La3CrS6 (Pnnm) was studied in DFT (r2SCAN), where its gap slope with pressure equals -46.8 meV/GPa, its calculated gap slope with log volume equals 3.62 eV, its calculated least direct gap slope with log volume equals 3.82 eV, its log moment slope with log volume equals 0.33 and its hydrostatic bulk modulus equals 77.5 GPa.
Bi2BaO4 (C2/m) was studied in r²SCAN+rVV10, where its gap slope with pressure equals -76.7 meV/GPa, its calculated gap slope with log volume equals 1.89 eV, its calculated least direct gap slope with log volume equals 1.60 eV and its hydrostatic bulk modulus equals 24.7 GPa.